Simulation summary

When Zr2GeC MAX phase [P63/mmc] is calculated with PET-OMat-S (machine-learned potential), the Hill shear modulus is 82.52 GPa, the E_VRH is 205.9 GPa, the single-crystal elastic constant C11 is 240.5 GPa, the single-crystal elastic constant C12 is 93.14 GPa, the single-crystal elastic constant C13 is 83.91 GPa and the single-crystal elastic constant C33 is 223.1 GPa.

When SrMg3Ni [No. 221] is calculated with DFT-r2SCAN, the EFG V_zz (Sr) is 0.00 ×10²¹ V/m², the EFG V_zz (Mg) is -2.89 ×10²¹ V/m², the quadrupole asymmetry parameter for magnesium is 0.00, the magnitude of C_Q(Mg) is 13.9 MHz, the frequency of the uppermost Mg NQR line is 4.17 MHz and the EFG V_zz (Ni) is 0.00 ×10²¹ V/m².

We ran DFT-r2SCAN on Rb3Mg2H7 [I4/mmm] and found that its calculated band-gap energy is 3.85 eV.

When Cs2CuF6 [No. 139] is calculated with r2SCAN with spin–orbit coupling, the magnetic anisotropy constant K is -0.19 MJ/m³, the MAE is -0.21 meV per magnetic atom and the net spin magnetization is 0.07 T.

When La3Co4Al4 [No. 217] is calculated with DFT-r2SCAN, the atomic volume is 19.3 Å³/atom.

We ran DFT-PBEsol on Ga2AlBP4 [No. 160] (-1.5% biaxial strain in the (11-20) plane) and found that its atomic volume is 17.7 Å³/atom.

We ran DFT-r2SCAN on Mn4FeGa [C2/m] and found that its worst-axis resistivity scaling figure of merit ρ_0 × λ is 115 ×10⁻¹⁶ Ω m².

We ran DFT (LDA) on MgPbSnS3(11-20) surface [No. 156] (4.0 Å film) and found that its conduction band minimum below the vacuum level is 3.22 eV.

We ran r2SCAN+rVV10 on cadmium tetraiodomercurate [No. 115] and found that its energy above the convex hull is 17 meV atom⁻¹, its cohesive energy (E_coh) is 1.82 eV/atom, its theoretical density is 5.61 g/cc and its formation energy E_f calculated with spin–orbit coupling (SOC) is -0.497 eV/atom.

When CdAuSb [P63mc] (on the lattice of MgAuSb) is calculated with MACE-MPA-0 (machine-learned potential), the Hill shear modulus is 8.10 GPa, the E_VRH is 23.44 GPa, the single-crystal elastic constant C11 is 89.66 GPa, the single-crystal elastic constant C12 is 83.74 GPa, the single-crystal elastic constant C13 is 59.62 GPa and the single-crystal elastic constant C33 is 83.21 GPa.

When BaNbSbO6 [P-31c] is calculated with DFT-r2SCAN, the EFG V_zz (O) is 5.87 ×10²¹ V/m², the quadrupole asymmetry parameter for oxygen is 0.30, the magnitude of C_Q(O) is 3.63 MHz and the frequency of the uppermost O NQR line is 1.07 MHz.

When Ca2RhNbO6 [No. 14] is calculated with DFT-r2SCAN (remark: without LO-TO splitting), the highest-frequency Γ mode without LO–TO splitting is 785 cm⁻¹.

We ran DFT-r2SCAN on Au4MnGa [No. 65] and found that its longitudinal sound speed in the polycrystalline material is 3.225 km s⁻¹, its transverse elastic wave velocity in the polycrystal is 1.174 km s⁻¹ and its Debye temperature from elastic constants is 155.1 K.

When Ba5SiSb2 [No. 62] is calculated with r2SCAN+rVV10, the energy above the convex hull is 0.0 meV atom⁻¹, the cohesive energy (E_coh) is 3.71 eV/atom, the theoretical density is 4.91 g/cc and the formation energy E_f calculated with spin–orbit coupling (SOC) is -1.023 eV/atom.

We ran DFT-HSE06 on Ru2Al3 [No. 139] (+2% uniaxial strain along [100]) and found that its lowest zone-centre optic mode frequency (negative when imaginary) is 145.5 cm⁻¹.

We ran DFT-HSE06 on holes trapped by the film itself in glassy Ga2O3 (remark: this method missed its lab check; a learned potential made the glass) and found that its site-to-site standard deviation of the vertical transition level (+1 → 0) relative to the valence band maximum is 0.26 eV.

When N on the Te site (NTe) in Sr3TeS2 [No. 71] is calculated with r2SCAN+rVV10 with HSE06 band edges, the E_ZPL (electron capture, initial charge 0) is 1.50 eV, the Franck–Condon shift for electron capture at charge 0 is 0.77 eV, the avg. phonon energy (e⁻ capture at q = 0) is 18 meV, the Huang–Rhys factor (lower bound) for electron capture in the 0 charge state is 42.9, the classical nonradiative multiphonon (NMP) barrier for electron capture in charge state 0 is 0.17 eV and the vertical emission energy for radiative electron capture by the 0 state is 0.73 eV.

We ran r2SCAN+rVV10 on Fd-3m Ge(110) on F-43m GaP(110) and found that its work of separation is 2.29 J m⁻², its smallest cross-interface atomic separation is 2.35 Å and its interface dipole potential is 0.158 eV.

When ScTa2Ru3 [P4/mmm] is calculated with OFR2, the enthalpy of formation is -0.51 eV/atom.

We ran r2SCAN with HSE06 band edges on a vacancy on the O sublattice (VO) in Sr6YAl(BO3)6 [No. 148] (site 18f at 0.01 0.26 0.2) and found that its ZPL energy for hole capture by the 0 charge state is 3.60 eV, its lattice relaxation energy for hole capture by the 0 charge state is 1.37 eV, its avg. phonon energy (h⁺ capture at q = 0) is 91 meV, its lower bound on the electron–phonon coupling strength (Huang–Rhys S) for hole capture at defect charge 0 is 15.1, its classical barrier for nonradiative hole capture in charge state 0 is 0.91 eV and its emission peak energy for radiative hole capture in charge state 0 is 2.23 eV.

When Cs3KF4 [No. 160] is calculated with DFT-HSE06, the atomic volume is 26.5 Å³/atom.

When negative charge carriers (e⁻) in RhSbSe [No. 198] is calculated with HSE06 with spin–orbit coupling, the Seebeck coefficient at 300 K and a carrier concentration of 1e+18 cm⁻³ is -640 μV K⁻¹, the Seebeck coefficient at 300 K and a carrier concentration of 1e+19 cm⁻³ is -442 μV K⁻¹, the Seebeck coefficient at 300 K and a carrier concentration of 1e+20 cm⁻³ is -249 μV K⁻¹ and the Seebeck coefficient at 300 K and a carrier concentration of 1e+21 cm⁻³ is -96 μV K⁻¹.

We ran DFT-r2SCAN on amorphous Fe76B24 (remark: a learned potential made the glass) and found that its harmonic lattice specific heat C_V at 500 K is 0.519 J/(g K) and its harmonic lattice specific heat C_V at 600 K is 0.529 J/(g K).

When Ba3SrSi2 [No. 26] is calculated with DFT-r2SCAN, the average Bader charge of Ba is 1.07 e, the average Bader charge of Sr is 1.29 e and the average Bader charge of Si is -2.25 e.